Computed values

formula	space group	system	functional	remark	result	measured
orthorhombic Ca2YMn3O9	Pnma, #62	-	r²SCAN+U	-	hull distance 0.0 meV/atom; total DOS at the Fermi energy 0.13 per eV per atom; unrenormalised electronic heat capacity coefficient 4.7 mJ/(mol K²); D_calc 4.96 g cm⁻³	-
monoclinic CuPtCo2O4	P2/c, #13	-	PBEsol+DMFT	-	γ 3.800 mJ/(mol K²)	-
tetragonal Pt2RhCu3	P4/mmm, #123	-	PBEsol+DMFT	-	γ 26.940 mJ/(mol K²)	-
cubic Rb2SiH6	Fm-3m, #225	-	PET-OMAD-S (machine-learned potential)	doubtful	mean linear expansion coefficient α at 300 K 44.23 10⁻⁶/K; average Grüneisen parameter at 300 K 1.626; molar heat capacity at constant pressure and 300 K 114.93 J/(mol K); standard entropy at 298.15 K 148.86 J/(mol K)	-
orthorhombic ordered Ba0.5Sr0.5In	Pmm2, #25	-	DFT-r2SCAN	-	hull distance 45 meV/atom; cohesive energy of the solid 2.68 eV/atom; total DOS at the Fermi energy 0.46 per eV per atom; unrenormalised electronic heat capacity coefficient 2.16 mJ/(mol K²); D_calc 5.34 g cm⁻³	-
tetragonal Mn5FeCo4	P4/mmm, #123	-	DFT-r2SCAN	-	hull distance 166 meV/atom; cohesive energy of the solid 4.03 eV/atom; total DOS at the Fermi energy 0.65 per eV per atom; unrenormalised electronic heat capacity coefficient 15.4 mJ/(mol K²); D_calc 7.92 g cm⁻³	-
orthorhombic PbCuHgO4	Imma, #74	-	DFT-r2SCAN	-	hull distance 43 meV/atom; cohesive energy of the solid 3.35 eV/atom; total DOS at the Fermi energy 0.07 per eV per atom; unrenormalised electronic heat capacity coefficient 1.12 mJ/(mol K²); D_calc 9.22 g cm⁻³; DFT+SOC formation energy -0.670 eV/atom	-
LaIr2Zn2B	P4/mmm	-	DFT-r2SCAN	-	hull distance 23 meV/atom; cohesive energy of the solid 5.18 eV/atom; total DOS at the Fermi energy 0.19 per eV per atom; unrenormalised electronic heat capacity coefficient 2.70 mJ/(mol K²); D_calc 11.2 g cm⁻³; DFT+SOC formation energy -0.615 eV/atom	-
Ag2CO3	P21/m	at 4 GPa	DFT-r2SCAN	-	lowest zone-centre optic mode frequency (negative when imaginary) 18.48 cm-1; mean linear expansion coefficient α at 300 K 13.60 10⁻⁶/K; average Grüneisen parameter at 300 K 1.250; molar heat capacity at constant pressure and 300 K 107.28 J/(mol K); standard entropy at 298.15 K 153.36 J/(mol K)	Ag2CO3 (P21/m) at ambient pressure: heat capacity 112.26 J/(mol K) (298 K), standard entropy 167.4 J/(mol K) (298 K)
trigonal CoSnNbO6	P321, #150	-	PET-MAD, harmonic, on a structure that the potential relaxed and DFT didn't	-	MLIP ratio of the top to the bottom of the first phonon gap (1 if gapless) 1; zero-point energy from a machine-learned potential 73.0 meV/atom; harmonic lattice entropy at 298 K from ML force field phonons 148.5 J/(mol K)	-
NiSb2	Pnnm	-	PBEsol+DMFT	-	γ 3.537 mJ/(mol K²)	-
orthorhombic Nb3Ni	Cmmm, #65	-	DFT-r2SCAN	-	hull distance 66 meV/atom; cohesive energy of the solid 6.05 eV/atom; total DOS at the Fermi energy 0.81 per eV per atom; unrenormalised electronic heat capacity coefficient 7.60 mJ/(mol K²); D_calc 8.72 g cm⁻³	-
Ni2RuInB	P4/mmm	-	DFT-r2SCAN	-	hull distance 52 meV/atom; cohesive energy of the solid 5.04 eV/atom; total DOS at the Fermi energy 0.20 per eV per atom; unrenormalised electronic heat capacity coefficient 2.40 mJ/(mol K²); D_calc 9.23 g cm⁻³	-
Al2Si4O10(O2)	P-1	-	r²SCAN+rVV10	-	vibrational entropy at 50 K 9 J/(mol K); vibrational entropy at 100 K 40 J/(mol K); vibrational entropy at 200 K 131 J/(mol K); vibrational entropy at 298 K 225 J/(mol K); vibrational entropy at 600 K 455 J/(mol K); vibrational entropy at 1000 K 661 J/(mol K)	-
Cs2MoCl6	Fm-3m	-	r²SCAN+U+rVV10	-	C_v(50 K) 96.3 J/(mol K); C_v(100 K) 157.5 J/(mol K); C_v(200 K) 200.7 J/(mol K); C_v(298 K) 212.4 J/(mol K); C_v(600 K) 221.4 J/(mol K); C_v(1000 K) 223.2 J/(mol K)	-
NiRu3P4	Pm	-	DFT-r2SCAN	-	hull distance 50 meV/atom; cohesive energy of the solid 5.22 eV/atom; total DOS at the Fermi energy 0.27 per eV per atom; unrenormalised electronic heat capacity coefficient 5.12 mJ/(mol K²); D_calc 7.59 g cm⁻³	-